Calculated properties

crystal & symmetry & method & result \\
\hline
BaMnSn2Br8 & P-1 & r2SCAN+U+rVV10 & electrons per atom (filled shells, Ba 5p) 6.0; band centre from the valence band top (filled shells, Ba 5p) -12.20 eV; electrons per atom (filled shells, Mn 3d) 5.2; band centre from the valence band top (filled shells, Mn 3d) -3.40 eV; electrons per atom (filled shells, Sn 5s) 1.9; band centre from the valence band top (filled shells, Sn 5s) -4.79 eV \\
Ba₂IrO₆Zr & Fm3̄m & r²SCAN & electrons per atom (filled shells, O 2p) 5.0; band centre from the Fermi level (filled shells, O 2p) -3.81 eV \\
Mg$_{2}$CdTeSe$_{2}$ & Cmc2$_{1}$ & r2SCAN+rVV10 & electrons per atom (filled shells, Se 4p) 5.4; band centre from the valence band top (filled shells, Se 4p) -1.88 eV \\
RbNiUS$_{4}$ & P2$_{1}$/m & r²SCAN & electrons per atom (filled shells, Rb 4p) 6.0; band centre from the Fermi level (filled shells, Rb 4p) -10.91 eV; electrons per atom (filled shells, Ni 3d) 8.5; band centre from the Fermi level (filled shells, Ni 3d) -2.69 eV; electrons per atom (filled shells, U 6d) 2.5; electrons per atom (filled shells, U 5f) 2.8 \\
C12H12N2O5 & P-1 & r2SCAN+rVV10 & electrons per atom (filled shells, N 2p) 2.2; band centre from the valence band top (filled shells, N 2p) -7.30 eV \\
RhIBr2 & C2/m & r2SCAN+rVV10 & electrons per atom (filled shells, Rh 4d) 7.9; band centre from the valence band top (filled shells, Rh 4d) -2.46 eV; electrons per atom (filled shells, I 5p) 5.0; band centre from the valence band top (filled shells, I 5p) -2.58 eV; electrons per atom (filled shells, Br 4p) 5.2; band centre from the valence band top (filled shells, Br 4p) -3.11 eV \\
CaSnGeCl$_{6}$ & P4$_{2}$nm & r2SCAN+rVV10 & electrons per atom (filled shells, Cl 3p) 5.5; band centre from the valence band top (filled shells, Cl 3p) -2.99 eV \\
LaZnIn$_{3}$ & I-4m2 & r²SCAN & electrons per atom (filled shells, In 5s) 1.1; band centre from the Fermi level (filled shells, In 5s) -6.61 eV; electrons per atom (filled shells, In 5p) 2.4; band centre from the Fermi level (filled shells, In 5p) -3.30 eV \\
LaAgNb2O7 & I-4m2 & r²SCAN & electrons per atom (filled shells, Ag 4d) 9.9; band centre from the valence band top (filled shells, Ag 4d) -0.99 eV; electrons per atom (filled shells, La 5d) 1.1; band centre from the valence band top (filled shells, La 5d) -3.34 eV; electrons per atom (filled shells, La 4f) 0.2; band centre from the valence band top (filled shells, La 4f) -2.23 eV \\
Nb$_{4}$Ir$_{5}$Sb$_{5}$ & I-4 & r²SCAN & electrons per atom (filled shells, Nb 4d) 4.1; band centre from the valence band top (filled shells, Nb 4d) -2.47 eV; electrons per atom (filled shells, Ir 5d) 8.0; band centre from the valence band top (filled shells, Ir 5d) -3.06 eV; electrons per atom (filled shells, Sb 5s) 1.5; band centre from the valence band top (filled shells, Sb 5s) -9.90 eV \\
Cu2TiSn & P63/mmc & r²SCAN & electrons per atom (filled shells, Cu 3d) 9.7; band centre from the Fermi level (filled shells, Cu 3d) -4.12 eV; electrons per atom (filled shells, Ti 3d) 3.0; band centre from the Fermi level (filled shells, Ti 3d) -2.13 eV; electrons per atom (filled shells, Sn 5s) 1.4; band centre from the Fermi level (filled shells, Sn 5s) -8.78 eV \\
Lu$_{6}$IrO$_{12}$ & R-3 & r²SCAN & electrons per atom (filled shells, O 2p) 4.9; band centre from the valence band top (filled shells, O 2p) -2.43 eV \\
Sr$_{6}$Sb$_{2}$ON & Fm-3m & r2SCAN+rVV10 & electrons per atom (filled shells, N 2p) 4.9; band centre from the Fermi level (filled shells, N 2p) -2.94 eV \\
Ba₂In₄NiRh & Amm2 & r²SCAN & electrons per atom (filled shells, In 5s) 1.3; band centre from the Fermi level (filled shells, In 5s) -5.57 eV; electrons per atom (filled shells, In 5p) 2.4; band centre from the Fermi level (filled shells, In 5p) -2.47 eV \\
Ca2Pd2Sn & Fdd2 & r²SCAN & electrons per atom (filled shells, Pd 4d) 9.6; band centre from the Fermi level (filled shells, Pd 4d) -3.15 eV; electrons per atom (filled shells, Sn 5s) 1.5; band centre from the Fermi level (filled shells, Sn 5s) -7.78 eV; electrons per atom (filled shells, Sn 5p) 3.5; band centre from the Fermi level (filled shells, Sn 5p) -2.62 eV \\
BP3N6 & P21/c & r²SCAN & electrons per atom (filled shells, B 2p) 1.4; band centre from the valence band top (filled shells, B 2p) -6.49 eV; electrons per atom (filled shells, P 3p) 1.5; band centre from the valence band top (filled shells, P 3p) -6.95 eV; electrons per atom (filled shells, N 2p) 4.3; band centre from the valence band top (filled shells, N 2p) -4.30 eV \\
C15 CaPd2 & Fd-3m & r²SCAN & electrons per atom (filled shells, Pd 4d) 9.5; band centre from the Fermi level (filled shells, Pd 4d) -2.83 eV \\
Ba$_{6}$SbP$_{3}$ & P2$_{1}$/m & r2SCAN+rVV10 & electrons per atom (filled shells, Ba 5p) 6.0; band centre from the valence band top (filled shells, Ba 5p) -13.44 eV; electrons per atom (filled shells, Sb 5s) 1.8; band centre from the valence band top (filled shells, Sb 5s) -7.79 eV; electrons per atom (filled shells, Sb 5p) 5.0; band centre from the valence band top (filled shells, Sb 5p) -0.98 eV \\
MnRu & Pm-3m & r²SCAN & electrons per atom (filled shells, Mn 3d) 5.5; band centre from the Fermi level (filled shells, Mn 3d) -2.74 eV; electrons per atom (filled shells, Ru 4d) 7.4; band centre from the Fermi level (filled shells, Ru 4d) -2.66 eV \\
Ca$_{2}$InBr$_{5}$ & Cmcm & r2SCAN+rVV10 & electrons per atom (filled shells, In 5s) 2.0; band centre from the valence band top (filled shells, In 5s) -2.16 eV; electrons per atom (filled shells, In 5p) 0.8; electrons per atom (filled shells, Br 4p) 5.7; band centre from the valence band top (filled shells, Br 4p) -2.15 eV \\
GaSn$_{4}$Se$_{6}$ & Cc & r2SCAN+rVV10 & electrons per atom (filled shells, Ga 4s) 1.0; band centre from the Fermi level (filled shells, Ga 4s) -8.27 eV; electrons per atom (filled shells, Ga 4p) 1.8; electrons per atom (filled shells, Sn 5s) 1.8; band centre from the Fermi level (filled shells, Sn 5s) -6.33 eV; electrons per atom (filled shells, Sn 5p) 1.8 \\
FrCo$_{5}$Se$_{8}$ & C2/m & r²SCAN & electrons per atom (filled shells, Co 3d) 7.7; band centre from the Fermi level (filled shells, Co 3d) -1.95 eV; electrons per atom (filled shells, Se 4p) 4.5; band centre from the Fermi level (filled shells, Se 4p) -3.81 eV \\
FeNi$_{3}$B$_{2}$ & Fmm2 & r²SCAN & electrons per atom (filled shells, Fe 3d) 6.7; band centre from the Fermi level (filled shells, Fe 3d) -3.17 eV; electrons per atom (filled shells, Ni 3d) 8.8; band centre from the Fermi level (filled shells, Ni 3d) -2.47 eV; electrons per atom (filled shells, B 2p) 2.8; band centre from the Fermi level (filled shells, B 2p) -5.34 eV \\
Mg$_{3}$Ag$_{7}$Zn$_{2}$ & I4/mmm & r²SCAN & electrons per atom (filled shells, Ag 4d) 9.9; band centre from the Fermi level (filled shells, Ag 4d) -5.27 eV; electrons per atom (filled shells, Zn 3d) 10; band centre from the Fermi level (filled shells, Zn 3d) -7.71 eV \\